cubic FeK₃F₆ (Fm-3m, No. 225) by r²SCAN+U shifted to the HSE06 gap -> static index of refraction (electronic only) 1.42, electronic contribution to the dielectric constant 2.03, n(589 nm) 1.43, Abbe no. 64, energy at which direct absorption first reaches 1 per micrometre 6.50 eV, calculated offset of the absorption onset above the band gap 1.08 eV [expt.: FeK3F6 (phase not stated): refractive index = 1.416 (at 589 nm)]